Q: What does r2SCAN give for RbICl$_2$ (R-3m)?
A: The cell volume (hexagonal axes, Z = 3) is 405.5 Å³.

Q: What does r2SCAN give for Zr$_9$Ni$_2$P$_4$ (P4/mbm)?
A: The volume of the unit cell is 535.8 Å³, the number of formula units Z is 2 and the volume per atom is 17.86 Å³.